{"formula": "CN6O", "sg": "Pnma", "case": "under an applied pressure of 4 GPa", "xc": "rev-vdW-DF2", "median optical excitation energy [eV]": 6.042}